According to HISS, Ni2B (space group I4/mcm) (-2.4% uniaxial strain along [001]) has a minimum optical phonon frequency ω_min at the Γ point (imaginary modes negative) of 144.8 cm⁻¹.

According to PET-OMat-S (machine-learned potential), In₅N₃As₂ (space group R3m) has a minimum optical phonon frequency ω_min at the Γ point (imaginary modes negative) of 34.16 cm⁻¹.

According to PBEsol, Na₆S₂Se (space group I4/mmm) has a minimum optical phonon frequency ω_min at the Γ point (imaginary modes negative) of 80.27 cm⁻¹.

At the rVV10 level, TiHf₂Se₃S₃ (space group P1) shows a minimum optical phonon frequency ω_min at the Γ point (imaginary modes negative) of 52.20 cm⁻¹.

At the PBEsol level, VYN₂ (space group R3̄m) shows a minimum optical phonon frequency ω_min at the Γ point (imaginary modes negative) of 146.7 cm⁻¹.

At the HSE06 level, Ca₂N₂S (space group C2/c) shows a minimum optical phonon frequency ω_min at the Γ point (imaginary modes negative) of 110.5 cm⁻¹.

At the PET-OMAD-S (machine-learned potential) level, ordered HgSe₀.₂Te₀.₈ (space group I4̄) shows a minimum optical phonon frequency ω_min at the Γ point (imaginary modes negative) of 17.51 cm⁻¹.

According to r²SCAN, Zn₃MgSe₃Te (space group Amm2) has a minimum optical phonon frequency ω_min at the Γ point (imaginary modes negative) of 51.05 cm⁻¹, an average high-frequency dielectric constant of 6.153 and an orientationally averaged refractive index in the long-wavelength limit of 2.480.

According to PET-OMat-S (machine-learned potential), Cu₅IrTi₂ (space group C222) has a minimum optical phonon frequency ω_min at the Γ point (imaginary modes negative) of 85.90 cm⁻¹.

According to r²SCAN, InCsBr₃ (space group Imm2) (biaxially strained by -3% in the (001) plane) has a minimum optical phonon frequency ω_min at the Γ point (imaginary modes negative) of 21.15 cm⁻¹, an average high-frequency dielectric constant of 2.909 and an orientationally averaged refractive index in the long-wavelength limit of 1.706.

According to HISS+SOC, rock-salt GaTe (space group Fm3̄m) (uniaxial [111] strain of -3%) has a minimum optical phonon frequency ω_min at the Γ point (imaginary modes negative) of 52.23 cm⁻¹.

At the PBEsol level, Nb4Ta3Mo2 (space group P-3m1) shows a minimum optical phonon frequency ω_min at the Γ point (imaginary modes negative) of 84.50 cm⁻¹, a phonon-limited basal-plane resistivity at 300 K of 15.19 μΩ cm, a phonon contribution to the c-axis resistivity at 300 K of 16.52 μΩ cm, a λ of 0.705 and a conduction-electron mean free path at 300 K of 4.486 nm.